Computed values

Task: estimate the GGA-PBEsol result for hexagonal close-packed Re.
Answer: cell volume V 29.11 Å³ and number of atoms in the cell 2

Q: What does r²SCAN give for orthorhombic MnRe in Pmc2_1?
A: The cell volume is 56.72 Å³ and the number of formula units Z is 2.

Q: What does r²SCAN give for orthorhombic NbNiP2 in Pnma?
A: The cell volume is 219.4 Å³ and the number of atoms in the cell is 16.

Task: estimate the MACE-MPA-0 (machine-learned potential) result for Cd5Zn2Se3Te4 in R3m.
Answer: unit cell volume (hexagonal axes, Z = 3) 1340 Å³